DFT-r2SCAN predicts that orthorhombic Ac3S2Sn (space group Pmma, No. 51) has a unit cell volume of 784.3 Å³ and a number of formula units Z of 4. PET-OMat-S (machine-learned potential) predicts that tetragonal ordered Cd0.2Hg0.8S (space group I-4m2, No. 119) has a unit cell volume (20 atoms) of 536.1 Å³. r2SCAN+D3(BJ)-ATM predicts that CaMgZn2Bi2N6 (space group P1) has a unit cell volume (12 atoms) of 177.6 Å³. DFT (LDA) predicts that hexagonal Ni3W (space group P63/mmc, No. 194) has a unit cell volume (8 atoms) of 89.67 Å³. PBE+D4 predicts that cubic In2Se4Zn (space group Fd-3m, No. 227) has a unit cell volume (Z = 8) of 1403 Å³. DFT-r2SCAN predicts that monoclinic AsBi3O6 (space group C2/m, No. 12) has a unit cell volume (40 atoms) of 656.4 Å³. DFT-r2SCAN predicts that Au2GeBi2 (space group P-1) has a unit cell volume (10 atoms) of 242.7 Å³ and a volume per atom of 24.27 Å³. DFT-r2SCAN gives Gd3Rh2In4 (space group P-62m) a unit cell volume (Z = 1) of 207.1 Å³ and a volume per atom of 23.01 Å³. r2SCAN+rVV10 gives NiAs-type BiNi a unit cell volume (4 atoms) of 76.17 Å³. DFT-r2SCAN gives YCo2B2C (space group I4/mmm) a unit cell volume of 128.8 Å³ and a number of formula units Z of 2. MACE-MPA-0 (machine-learned potential) gives monoclinic Nb2O5 (space group Cm, No. 8) a unit cell volume of 569.0 Å³ and a number of formula units Z of 6. MACE-MPA-0 (machine-learned potential) predicts that trigonal Cd4S3Te5Zn4 (space group P3m1, No. 156) has a unit cell volume of 471.0 Å³ and a number of formula units Z of 1.